Simulation summary

1. orthorhombic (NH₄)₂C₂O₄·H₂O in P2₁2₁2, no. 18: r2SCAN+rVV10 nearest neighbours (H–O) 0.99 Å, nearest neighbours (H–N) 1.04 Å, nearest neighbours (C–O) 1.26 Å
2. cubic MgPdCuZn in F4̄3m, no. 216: r²SCAN electrons per atom (filled shells, Pd 4d) 9.6, band centre from the Fermi level (filled shells, Pd 4d) -3.36 eV, electrons per atom (filled shells, Cu 3d) 9.8, band centre from the Fermi level (filled shells, Cu 3d) -3.11 eV, electrons per atom (filled shells, Zn 3d) 10, band centre from the Fermi level (filled shells, Zn 3d) -7.41 eV
3. NaBC4O8 in Cmcm: r²SCAN mean electron mass 5.30 m_e
4. ZnO, S-for-O substitution complexed with an In-for-Zn substitution: HSE binding energy (positive if they attract) (Fermi level at mid-gap) -0.10 eV, binding energy (positive if they attract) (Fermi level at the conduction band's bottom) -0.10 eV, binding energy (positive if they attract) (between neutral defects) -0.10 eV
5. orthorhombic KCuZrS₃ in Cmcm, no. 63: r²SCAN rms displacement at 298 K (Zr, a) 0.078 Å, rms displacement at 298 K (Zr, b) 0.106 Å, rms displacement at 298 K (Zr, c) 0.092 Å, rms displacement at 298 K (S, a) 0.086 Å, rms displacement at 298 K (S, b) 0.097 Å, rms displacement at 298 K (S, c) 0.090 Å
6. tetragonal YCuOSe in P4/nmm, no. 129: r²SCAN rms displacement at 298 K (Y, c) 0.084 Å, rms displacement at 298 K (Y, perpendicular to c) 0.072 Å, rms displacement at 298 K (Cu, c) 0.143 Å, rms displacement at 298 K (Cu, perpendicular to c) 0.145 Å, rms displacement at 298 K (O, c) 0.094 Å, rms displacement at 298 K (O, perpendicular to c) 0.072 Å
7. ZnIn2Se2S2 in P1, Zn vacancy, in the growth that favours it most: r2SCAN+rVV10 with HSE06 band edges (remark: further charges may be stable) formation energy with Fermi level at valence band top (charge -2) 3.86 eV
8. BaSrCu2O4 in Amm2: r²SCAN vibrational free energy (50 K) 49 meV/atom, vibrational free energy (100 K) 46 meV/atom, vibrational free energy (200 K) 33 meV/atom, vibrational free energy (298 K) 10 meV/atom, vibrational free energy (600 K) -98 meV/atom, vibrational free energy (1000 K) -299 meV/atom
9. MoTeO6 in R-3, electrons: HSE06+SOC highest power factor over relaxation time (300 K) 10 ×10¹⁰ W/(m K² s), highest power factor over relaxation time (600 K) 28 ×10¹⁰ W/(m K² s), highest power factor over relaxation time (900 K) 47 ×10¹⁰ W/(m K² s)
10. Pt3BSi8P6 in P1, far pair: r²SCAN interaction energy of the pair (negative for attraction) 0.689 eV
11. Li2SrPbAs2 in P-3m1, on the lattice of Li2SrPbSb2: HSE calculated smallest direct gap 0.880 eV, median energy of the optical transitions 2.547 eV
12. monoclinic ordered KNaPS₃ in C2/m, no. 12: r2SCAN+rVV10 mean Bader charge (K) 0.83 e, mean Bader charge (Na) 0.86 e, mean Bader charge (P) 1.36 e, mean Bader charge (S) -1.02 e
13. rhombohedral BaSr₃Zn₄Sn₁₉ in R3, no. 146: HSE calculated least direct gap 0.25 eV
14. tetragonal Li₃Pd₄Be₁₆Al in I4̄2m, no. 121: r²SCAN net moment 0.00 μB/atom
15. Ti2Ni7 in Fmmm: EAM (force field) volume 12.3 Å³/atom
16. (111)-oriented monoclinic LaSeS surface in P2₁/c, no. 14: r²SCAN surface energy 0.63 J/m2
17. Sr3Zn8In3 in Immm: r²SCAN states at the Fermi level per eV per atom of its element (Sr 4d) 0.71, states at the Fermi level per eV per atom of its element (Zn 3d) 0.007, states at the Fermi level per eV per atom of its element (In 5s) 0.057, states at the Fermi level per eV per atom of its element (In 5p) 0.40
18. tetragonal Mg₄CuGa in I422, no. 97: r²SCAN volume 18.9 Å³/atom
19. orthorhombic KNa₅Se₃ in Cmcm, no. 63: r2SCAN+SOC r2SCAN gap with the coupling 2.48 eV
20. LiNbO3-type LiTaO₃, O self-interstitial: HSE transition level above valence band (+1/0) 1.58 eV, transition level below conduction band (+1/0) 3.82 eV, transition level above valence band (0/-2) 2.90 eV, transition level below conduction band (0/-2) 2.51 eV
21. trigonal Y₂Pt₂NiPdIn₂ in P3m1, no. 156, 1 + 1 superlattice: HSE calculated band gap 0.00 eV
22. monoclinic RhCuTe₄ in P2/m, no. 10, at 4 GPa: OFR2 density of states within about 0.2 eV of the Fermi level 0.412 states/eV per atom
23. Mn4PAs3 in Pm, +3.6% uniaxial strain along [001], other dimensions held: MACE-MPA-0 (machine-learned potential) energy relative to the unstrained cell 11.29 meV/atom, uniaxial stress, positive in tension 6.708 GPa
24. NaTaF6 in Fm-3m: r²SCAN energy above hull 0.0 meV/atom, cohesive energy 5.26 eV/atom, density 3.62 g/cm³, formation energy with spin-orbit coupling -3.471 eV/atom